* MgZnS₂ in Cm: DFT-PBEsol cell volume 333.4 Å³, number of formula units Z 4
* Ca₄Mg in P4̄2₁c: SevenNet-l3i5 (machine-learned potential) cell volume (Z = 2) 397.9 Å³
* Bi₂VSbO₈ in I4̄: DFT-PBEsol cell volume (24 atoms) 314.5 Å³, volume per atom 13.10 Å³
* HfTeH₂ in R3̄m: r²SCAN+D3(BJ) cell volume (hexagonal axes) 348.5 Å³, number of atoms in the cell 24, volume per atom 14.52 Å³
* MgCdZnTe₃ in P3m1: SevenNet-l3i5 (machine-learned potential) cell volume (Z = 1) 200.7 Å³, volume per atom 33.45 Å³
* KLi₂F₃ in Immm: DFT-HSE06 cell volume (Z = 2) 139.6 Å³
* HfZrTiN₃ in P3m1: PET-OMAD-S (machine-learned potential) cell volume (6 atoms) 65.06 Å³
* Mg in Im-3m: DFT-PBEsol cell volume (2 atoms) 44.76 Å³, volume per atom 22.38 Å³
* CdBe₃S₃Se in Amm2: DFT-PBEsol cell volume 278.9 Å³, number of formula units Z 2
* MgZrIrCo in P4̄3m: MACE-MPA-0 (machine-learned potential) cell volume (16 atoms) 259.3 Å³, volume per atom 16.21 Å³
* SrNa₂SiTe₄ in I222: DFT-r2SCAN cell volume (Z = 2) 545.4 Å³
* Na2ScBiSe2S2 in P2/m: DFT-PBEsol cell volume (Z = 1) 184.8 Å³
* ordered InP₀.₈Sb₀.₂ in I4̄: r²SCAN+D4 cell volume (20 atoms) 542.6 Å³
* L10 FePt in P4/mmm: PET-OMat (a learned potential that was trained on PBE), at its own relaxed structure and not DFT's cell volume 27.98 Å³, number of atoms in the cell 2
* Sb₂Ga₂Al₃As₇ in R3m: r²SCAN+D3(BJ) cell volume (hexagonal axes, Z = 3) 1064 Å³, volume per atom 25.33 Å³
* PaGe₃ in Pm3̄m: DFT-r2SCAN cell volume 77.00 Å³, number of atoms in the cell 4